Computed values

compound	symmetry	functional	Tc with μ* = 0.10 [K]	Tc with μ* = 0.16 [K]
cubic WMo<sub>3</sub>	Fm-3m	DFT-r2SCAN	0.53	0.00